DFT results

Crystal; Symmetry; Method; Remark; Result
monoclinic AgAlSeS; Cc, monoclinic; DFT-r2SCAN; -; "shear modulus 19.1 GPa; tensile modulus 52.0 GPa; ν 0.36; crystal density 4.47 g cm⁻³; incompressibility K 62.8 GPa; universal elastic anisotropy (A_U) 0.72"
BaFe2(P2O7)2; C2/c; r²SCAN+U; -; "calculated change in the smallest direct energy gap per unit volumetric strain -5.68 eV; slope of ln(magnetic moment) vs. ln(volume) -0.01; incompressibility K 61.1 GPa"
monoclinic La2InGaO6; P2_1/c, monoclinic; DFT-r2SCAN; -; "5d-projected electron count per La site in the occupied bands 1.1; VBM-referenced center of mass of the occupied La 5d partial DOS -2.07 eV; 4f-projected electron count per La site in the occupied bands 0.2; VBM-referenced center of mass of the occupied La 4f partial DOS -1.27 eV; 5s-projected electron count per In site in the occupied bands 0.5; VBM-referenced center of mass of the occupied In 5s partial DOS -4.82 eV"
monoclinic Ba2MnO3; C2/c, monoclinic; r²SCAN+U and HSE06; -; "vibrational frequency with the highest IR intensity 393 cm^-1; highest infrared intensity among the vibrational modes 533 km/mol; total IR intensity 3686 km/mol; highest polar longitudinal optical phonon frequency 612 cm^-1"
rhombohedral Mn3RhTe8; R-3m, rhombohedral; r²SCAN + SOC; -; "μ_orb of Rh (spins ∥ c) 0.024 μB; orbital moment per Rh atom (M ∥ a) 0.040 μB"
rhombohedral Rb4NaPu3O8; R-3m, rhombohedral; DFT-r2SCAN; -; volume 17.8 Å³ per atom
monoclinic NaCrSnS4; Pm, monoclinic; DFT-r2SCAN; -; CBM effective mass 0.65 m₀
MgCu2SiTe4; I-42m; DFT-HSE06; -; "cell parameter a 6.155 Å; lattice parameter c 11.84 Å; crystal density 5.109 g cm⁻³; average nearest-neighbor distance 2.585 Å"
a-Ti0.46Ge0.33Ta0.21O2.1; -; r²SCAN+rVV10; "a learned potential made the glass; this method failed its lab check; its conductivities tend to be low"; thermal conductivity (Allen-Feldman, 600 K) 0.914 W/m-K
rhombohedral CdInPS; R3m, rhombohedral; r²SCAN+rVV10 and r²SCAN; -; "vibrational frequency with the highest IR intensity 267 cm^-1; highest infrared intensity among the vibrational modes 473 km/mol; total IR intensity 1381 km/mol; highest polar longitudinal optical phonon frequency 348 cm^-1"
tetragonal Mg2TeS; I-42d, tetragonal; r²SCAN+rVV10; -; bulk modulus 49 GPa
crystalline Au3V on an a-ZrO2 substrate; -; r²SCAN with HSE06 band edges; "a learned potential made the glass; doubtful"; E_F − E_v at the interface 3.40 eV